Task: estimate the r2SCAN+U+rVV10 result for TlAgMnBr₆ in P312.
Answer: mean Bader charge (Tl) 1.09 e, mean Bader charge (Ag) 0.58 e, mean Bader charge (Mn) 1.37 e and mean Bader charge (Br) -0.51 e

Q: What does r2SCAN+U+rVV10 give for MnGa₂Br₄Cl₄ in C2/m?
A: The mean Bader charge (Mn) is 1.43 e, the mean Bader charge (Ga) is 1.51 e, the mean Bader charge (Br) is -0.50 e and the mean Bader charge (Cl) is -0.61 e.

Task: estimate the r2SCAN+rVV10 result for C10H14N2NiO6 in P21.
Answer: mean Bader charge (N) -1.22 e, mean Bader charge (H) 0.26 e, mean Bader charge (Ni) 1.32 e, mean Bader charge (C) 0.50 e and mean Bader charge (O) -1.26 e

Task: estimate the r2SCAN result for Pd₂TiSi in Cmcm.
Answer: mean Bader charge (Pd) -0.88 e, mean Bader charge (Ti) 1.51 e and mean Bader charge (Si) 0.25 e

Q: What does r2SCAN give for Ti₃Rh₄In in Pmma?
A: The mean Bader charge (Ti) is 1.49 e, the mean Bader charge (Rh) is -1.22 e and the mean Bader charge (In) is 0.41 e.

Task: estimate the r2SCAN result for NiAg3Au12 in P4/mmm.
Answer: mean Bader charge (Ni) 0.39 e, mean Bader charge (Ag) 0.30 e and mean Bader charge (Au) -0.11 e

Task: estimate the r2SCAN+rVV10 result for Fr₂Se₃ in Cmc2₁.
Answer: mean Bader charge (Fr) 0.78 e and mean Bader charge (Se) -0.52 e

Q: What does r2SCAN give for La3NbO7 in Pnma?
A: The mean Bader charge (La) is 2.15 e, the mean Bader charge (Nb) is 2.85 e and the mean Bader charge (O) is -1.33 e.

Q: What does r2SCAN give for Rh₂GaAl₈ in C2/m?
A: The mean Bader charge (Ga) is -1.43 e.

Q: What does r2SCAN give for Ba₄PdAu₃ in Pmm2?
A: The mean Bader charge (Ba) is 1.20 e, the mean Bader charge (Pd) is -1.19 e and the mean Bader charge (Au) is -1.20 e.

Q: What does r2SCAN+rVV10 give for Sr₂CeI₆ in C2/m?
A: The mean Bader charge (Sr) is 1.52 e, the mean Bader charge (Ce) is 1.54 e and the mean Bader charge (I) is -0.76 e.

Q: What does r2SCAN give for MnNiCu2 in P4/mmm?
A: The mean Bader charge (Mn) is 0.69 e, the mean Bader charge (Ni) is -0.29 e and the mean Bader charge (Cu) is -0.20 e.

Task: estimate the r2SCAN result for MoNi₂Pd in P4/mmm.
Answer: mean Bader charge (Mo) 0.54 e, mean Bader charge (Ni) -0.14 e and mean Bader charge (Pd) -0.25 e

Task: estimate the r2SCAN result for LaIn₇ in Fm-3m.
Answer: mean Bader charge (La) 1.20 e and mean Bader charge (In) -0.17 e

Task: estimate the r2SCAN result for CaY₂Ag₂Al₇ in R-3m.
Answer: mean Bader charge (Ca) 1.39 e, mean Bader charge (Y) 1.42 e, mean Bader charge (Ag) -1.39 e and mean Bader charge (Al) -0.21 e

Task: estimate the r2SCAN result for V2CoIrSi2 in Pm.
Answer: mean Bader charge (V) 1.24 e, mean Bader charge (Co) -1.04 e, mean Bader charge (Ir) -2.00 e and mean Bader charge (Si) 0.28 e

Task: estimate the r2SCAN result for Mg₃Pt₁₂Ga in P4/mmm.
Answer: mean Bader charge (Mg) 1.66 e, mean Bader charge (Pt) -0.50 e and mean Bader charge (Ga) 0.99 e

Task: estimate the r2SCAN result for ScNiGa₃ in Pnma.
Answer: mean Bader charge (Sc) 1.51 e, mean Bader charge (Ni) -0.78 e and mean Bader charge (Ga) -0.24 e

Q: What does r2SCAN give for Nb₆FePd in I4/mmm?
A: The mean Bader charge (Nb) is 0.31 e, the mean Bader charge (Fe) is -0.57 e and the mean Bader charge (Pd) is -1.31 e.

Q: What does r2SCAN+rVV10 give for CaBi2Cu2O4Se2 in I4/mmm?
A: The mean Bader charge (Ca) is 1.62 e, the mean Bader charge (Bi) is 1.83 e, the mean Bader charge (Cu) is 0.44 e, the mean Bader charge (O) is -1.23 e and the mean Bader charge (Se) is -0.61 e.

Task: estimate the r2SCAN result for BaPd2Sn in Pmmn.
Answer: mean Bader charge (Ba) 1.31 e, mean Bader charge (Pd) -0.70 e and mean Bader charge (Sn) 0.09 e

Q: What does r2SCAN give for A-type Lu2O3 in P-3m1?
A: The mean Bader charge (Lu) is 2.17 e and the mean Bader charge (O) is -1.45 e.

Task: estimate the r2SCAN result for AgAu6In in Amm2.
Answer: mean Bader charge (Ag) 0.22 e, mean Bader charge (Au) -0.19 e and mean Bader charge (In) 0.89 e

Q: What does r2SCAN+rVV10 give for AlAsSe₄ in C2/c?
A: The mean Bader charge (Al) is 2.23 e, the mean Bader charge (As) is 0.64 e and the mean Bader charge (Se) is -0.72 e.